Computed values

With r²SCAN, we obtain for ThO2 (Fm-3m) a modulus of rigidity (G) of 94 GPa and a modulus of elasticity of 244 GPa. As measured, it has a shear modulus of 100 GPa (fluorite) and a Young's modulus of 240 GPa (cubic).

Calculations on NaPt₂Zn₃ (P6/mmm, hexagonal) with r²SCAN yield a modulus of rigidity (G) of 42 GPa and a modulus of elasticity of 110 GPa.

With r²SCAN+rVV10, we obtain for PdUO₄ (I4/mmm, tetragonal) a modulus of rigidity (G) of 64 GPa and a modulus of elasticity of 169 GPa.

Calculations on Pd5Tl (P-62m) with r²SCAN yield a modulus of rigidity (G) of 42 GPa and a modulus of elasticity of 117 GPa.

Calculations on M-fergusonite LuNbO₄ with r²SCAN yield a modulus of rigidity (G) of 65 GPa and a modulus of elasticity of 172 GPa.

Calculations on pyrite-type PbO2 (Pa-3) with PBE yield a modulus of rigidity (G) of 53 GPa and a modulus of elasticity of 141 GPa.

Calculations on tetragonal YOCl (P4/nmm) with r²SCAN yield a modulus of rigidity (G) of 37 GPa and a modulus of elasticity of 96 GPa.

With r²SCAN+rVV10, we obtain for WO3 (Pnma) a modulus of rigidity (G) of 59 GPa and a modulus of elasticity of 142 GPa.

Calculations on TiP-type HfAs with r²SCAN yield a modulus of rigidity (G) of 72 GPa and a modulus of elasticity of 184 GPa.

With r²SCAN, we obtain for Gd₂NH₃ (P3̄m1, trigonal) a modulus of rigidity (G) of 76.1 GPa and a modulus of elasticity of 190 GPa.

With r²SCAN+U, we obtain for Al₆CrGeO₁₁(OH)₃ (P1, triclinic) a modulus of rigidity (G) of 150 GPa and a modulus of elasticity of 366 GPa.

With r²SCAN, we obtain for Ni5Ga3 (Cmmm) a modulus of rigidity (G) of 75 GPa and a modulus of elasticity of 198 GPa.

With r²SCAN, we obtain for orthorhombic Ti₃Sn a modulus of rigidity (G) of 47 GPa and a modulus of elasticity of 126 GPa.

Calculations on HfPtSi (Pnma, orthorhombic) with PBE yield a modulus of rigidity (G) of 100.5 GPa and a modulus of elasticity of 257 GPa.

Calculations on CaMo₂B₆ (R3̄m, rhombohedral) with PBE yield a modulus of rigidity (G) of 202.1 GPa and a modulus of elasticity of 461 GPa.

Calculations on TaVO₅ (Pnma, orthorhombic) with r²SCAN+U yield a modulus of rigidity (G) of 47.5 GPa and a modulus of elasticity of 126 GPa.